Simulation summary

At the r2SCAN+rVV10 level, AlTaO4 (C2/m) shows a cell volume of 280.3 Å³ and a number of atoms in the cell of 24.